Simulation summary

Q: What does r²SCAN give for V4Rh3Pt (space group Pmma)?
A: The volume of the conventional unit cell (Z = 2) is 220.0 Å³ and the volume per atom is 13.75 Å³.

Task: estimate the LDA result for TlAlF4 (space group P4/mmm).
Answer: unit cell volume (Z = 1) 79.91 Å³

Q: What does r2SCAN-L give for Ag3Sb (space group Pmmn)?
A: The unit-cell volume (Z = 2) is 159.1 Å³.

Task: estimate the PBE+D3 result for HgZnSe2 (space group P3m1).
Answer: volume of the conventional unit cell 102.9 Å³ and number of formula units Z 1

Q: What does r²SCAN give for scheelite-type AgReO4?
A: The volume of the conventional unit cell is 332.6 Å³ and the number of formula units Z is 4.

Q: What does r2SCANh give for V2Fe2RuTe (space group I4/mmm)?
A: The volume of the conventional unit cell is 430.8 Å³ and the number of formula units Z is 4.

Task: estimate the r²SCAN result for GaAl2As3 (space group P3m1).
Answer: cell volume V (Z = 1) 137.6 Å³

Task: estimate the r²SCAN result for Li2Ga2SiTe2S4 (space group I-42d).
Answer: conventional cell volume (44 atoms) 1063 Å³